Calculated properties

When SrLa6Te8 (Fm-3m) is calculated with r2SCAN+rVV10, the interband ε2 (3 eV) is 4.6 and the interband ε2 (5 eV) is 9.3.

We ran r2SCAN on AlPdCa2O6 (P21/c) and found that its interband ε2 (3 eV) is 9.0 and its interband ε2 (5 eV) is 2.7.

When AuPtSrSb2 (P21/m) is calculated with r2SCAN, the interband ε2 (3 eV) is 11 and the interband ε2 (5 eV) is 7.1.

We ran r2SCAN on AlGa2Mo12Si (Pmmm) and found that its interband ε2 (3 eV) is 25 and its interband ε2 (5 eV) is 13.

We ran r2SCAN on Al12PdY4 (Im-3m) and found that its interband ε2 (0.5 eV) is 97, its interband ε2 (0.75 eV) is 57, its interband ε2 (1 eV) is 43, its interband ε2 (1.25 eV) is 33, its interband ε2 (1.5 eV) is 28 and its interband ε2 (2 eV) is 25.

When Sr2NiGe3 (Pmm2) is calculated with r2SCAN, the interband ε2 (0.5 eV) is 14, the interband ε2 (0.75 eV) is 15, the interband ε2 (1 eV) is 17, the interband ε2 (1.25 eV) is 13, the interband ε2 (1.5 eV) is 15 and the interband ε2 (2 eV) is 14.

We ran r2SCAN on SnCu2Pt8 (C2/m) and found that its interband ε2 (3 eV) is 12 and its interband ε2 (5 eV) is 5.8.

We ran r2SCAN on Ta4NbRu3 (P4/mmm) and found that its interband ε2 (3 eV) is 25 and its interband ε2 (5 eV) is 15.

We ran r2SCAN on Zn4PtPdLa2 (Amm2) and found that its interband ε2 (0.5 eV) is 70, its interband ε2 (0.75 eV) is 39, its interband ε2 (1 eV) is 29, its interband ε2 (1.25 eV) is 24, its interband ε2 (1.5 eV) is 20 and its interband ε2 (2 eV) is 22.

We ran r2SCAN+rVV10 on In3SnTe4 (I4/mmm) and found that its interband ε2 (0.5 eV) is 62, its interband ε2 (0.75 eV) is 32, its interband ε2 (1 eV) is 15, its interband ε2 (1.25 eV) is 7.0, its interband ε2 (1.5 eV) is 7.7 and its interband ε2 (2 eV) is 18.

We ran r2SCAN on BiAu3Sr2 (Fmmm) and found that its interband ε2 (3 eV) is 9.2 and its interband ε2 (5 eV) is 5.7.

When In5Rh6La (Cmmm) is calculated with r2SCAN, the interband ε2 (0.5 eV) is 38, the interband ε2 (0.75 eV) is 32, the interband ε2 (1 eV) is 31, the interband ε2 (1.25 eV) is 26, the interband ε2 (1.5 eV) is 22 and the interband ε2 (2 eV) is 20.

We ran r2SCAN on Sn6Ag3Ba2 (P-62m) and found that its interband ε2 (3 eV) is 15 and its interband ε2 (5 eV) is 4.0.

We ran r2SCAN on Ni6Y12Sr (Im-3) and found that its interband ε2 (0.5 eV) is 84, its interband ε2 (0.75 eV) is 45, its interband ε2 (1 eV) is 42, its interband ε2 (1.25 eV) is 28, its interband ε2 (1.5 eV) is 23 and its interband ε2 (2 eV) is 21.

We ran r2SCAN on ReV2 (I4/mmm) and found that its interband ε2 (0.5 eV) is 31, its interband ε2 (0.75 eV) is 37, its interband ε2 (1 eV) is 52, its interband ε2 (1.25 eV) is 39, its interband ε2 (1.5 eV) is 31 and its interband ε2 (2 eV) is 26.

We ran r2SCAN on IrNi (R-3m) and found that its interband ε2 (3 eV) is 15 and its interband ε2 (5 eV) is 6.3.

We ran r2SCAN on V6P2N (C2/m) and found that its interband ε2 (3 eV) is 17 and its interband ε2 (5 eV) is 9.6.

When Cu3Pt3Te8 (R-3m) is calculated with r2SCAN+rVV10, the interband ε2 (0.5 eV) is 27, the interband ε2 (0.75 eV) is 20, the interband ε2 (1 eV) is 21, the interband ε2 (1.25 eV) is 19, the interband ε2 (1.5 eV) is 21 and the interband ε2 (2 eV) is 17.

We ran r2SCAN on Rh3Sc2Y3 (Cmcm) and found that its interband ε2 (3 eV) is 17 and its interband ε2 (5 eV) is 6.6.

We ran r2SCAN on Pd2RhCaB (P4/mmm) and found that its interband ε2 (0.5 eV) is 12, its interband ε2 (0.75 eV) is 18, its interband ε2 (1 eV) is 27, its interband ε2 (1.25 eV) is 35, its interband ε2 (1.5 eV) is 33 and its interband ε2 (2 eV) is 29.

When Bi2ScCa (R-3m) is calculated with r2SCAN+rVV10, the interband ε2 (3 eV) is 8.2 and the interband ε2 (5 eV) is 7.3.

When Y2Ir2Sn (C2/c) is calculated with r2SCAN, the interband ε2 (0.5 eV) is 72, the interband ε2 (0.75 eV) is 38, the interband ε2 (1 eV) is 27, the interband ε2 (1.25 eV) is 22, the interband ε2 (1.5 eV) is 20 and the interband ε2 (2 eV) is 17.

We ran r2SCAN on Zn2Cu5Ni (P4/mmm) and found that its interband ε2 (0.5 eV) is 52, its interband ε2 (0.75 eV) is 22, its interband ε2 (1 eV) is 15, its interband ε2 (1.25 eV) is 18, its interband ε2 (1.5 eV) is 16 and its interband ε2 (2 eV) is 10.

We ran r2SCAN on Bi4Rh5Sr2 (Fmmm) and found that its interband ε2 (0.5 eV) is 62, its interband ε2 (0.75 eV) is 49, its interband ε2 (1 eV) is 25, its interband ε2 (1.25 eV) is 18, its interband ε2 (1.5 eV) is 17 and its interband ε2 (2 eV) is 15.

When Fe4TiZr (F-43m) is calculated with r2SCAN, the interband ε2 (0.5 eV) is 25, the interband ε2 (0.75 eV) is 30, the interband ε2 (1 eV) is 46, the interband ε2 (1.25 eV) is 39, the interband ε2 (1.5 eV) is 35 and the interband ε2 (2 eV) is 28.

When RuNiTi4 (P4/mmm) is calculated with r2SCAN, the interband ε2 (3 eV) is 20 and the interband ε2 (5 eV) is 10.

When dinickel germanide (Pmmn) is calculated with r2SCAN, the interband ε2 (3 eV) is 9.5 and the interband ε2 (5 eV) is 9.4.

When Zn2Ni5Ge (I4/mmm) is calculated with r2SCAN, the interband ε2 (3 eV) is 8.3 and the interband ε2 (5 eV) is 12.

When BaPdZn (P63/mmc) is calculated with r2SCAN, the interband ε2 (3 eV) is 8.1 and the interband ε2 (5 eV) is 2.2.

When La21Mn8C12Bi7 (Fm-3m) is calculated with r2SCAN, the interband ε2 (0.5 eV) is 30, the interband ε2 (0.75 eV) is 23, the interband ε2 (1 eV) is 17, the interband ε2 (1.25 eV) is 18, the interband ε2 (1.5 eV) is 15 and the interband ε2 (2 eV) is 11.

We ran r2SCAN on Co6NiRh (P-6m2) and found that its interband ε2 (3 eV) is 15 and its interband ε2 (5 eV) is 5.5.

When YSb4Te7 (P-3m1) is calculated with r2SCAN+rVV10, the interband ε2 (0.5 eV) is 24, the interband ε2 (0.75 eV) is 7.9, the interband ε2 (1 eV) is 8.1, the interband ε2 (1.25 eV) is 14, the interband ε2 (1.5 eV) is 25 and the interband ε2 (2 eV) is 35.